Simulation summary

Formula, Symmetry, Functional, Result
CoFe2Sc6, Immm, r²SCAN, E_hull 112 meV/atom; E_coh 4.27 eV/atom; electronic DOS g(EF) 0.75 per eV per atom; band-structure Sommerfeld coefficient γ_band 15.84 mJ/(mol K²); calculated density 4.20 g/cm3
columbite Nb2MgO6, -, first-order quasi-harmonic phonons in HSE06 (with r2SCAN's k-mesh correction), "B_Reuss at 300 K from HSE06 142.3 GPa; mean αL (HSE06, 300–1000 K) 8.3 ppm/°C; average linear thermal expansion coefficient at 300 K (HSE06) 6.8 ppm/°C; thermodynamic Grüneisen parameter at 300 K calculated with the HSE06 hybrid functional 1.10; Cp(300 K) from HSE06 167.4 J/(mol K); (∂P/∂T)_V at 300 K (HSE06) 2.96 MPa/K"
Y5BTe4, I4, r2SCAN+rVV10, E_hull 37 meV/atom; E_coh 5.18 eV/atom; electronic DOS g(EF) 0.40 per eV per atom; band-structure Sommerfeld coefficient γ_band 9.3 mJ/(mol K²); calculated density 5.88 g/cm3; E_form (SOC) -1.368 eV/atom
SnAlRu2, P4/mmm, PBEsol+DMFT, Sommerfeld constant 3.368 mJ/(mol K²)
Ga3Zn3Mg10, P-62m, r²SCAN, E_hull 42 meV/atom; E_coh 1.97 eV/atom; electronic DOS g(EF) 0.34 per eV per atom; band-structure Sommerfeld coefficient γ_band 13.0 mJ/(mol K²); calculated density 3.44 g/cm3
AlY3O, Pm-3m, r²SCAN, E_hull 12 meV/atom; E_coh 5.24 eV/atom; electronic DOS g(EF) 0.57 per eV per atom; band-structure Sommerfeld coefficient γ_band 6.75 mJ/(mol K²); calculated density 4.89 g/cm3
Ni3ZnO7, R-3, r2SCAN+U, heat capacity at 50 K and constant volume 16 J/(mol K); heat capacity at 100 K and constant volume 52 J/(mol K); heat capacity at 200 K and constant volume 130 J/(mol K); heat capacity at 298 K and constant volume 185 J/(mol K); heat capacity at 600 K and constant volume 246 J/(mol K); heat capacity at 1000 K and constant volume 264 J/(mol K)
MgCdSe2, P3m1, r2SCAN+rVV10, vibrational entropy at 50 K 26.4 J/(mol K); vibrational entropy at 100 K 61.2 J/(mol K); vibrational entropy at 200 K 115.2 J/(mol K); vibrational entropy at 298 K 151.6 J/(mol K); vibrational entropy at 600 K 219.2 J/(mol K); vibrational entropy at 1000 K 269.6 J/(mol K)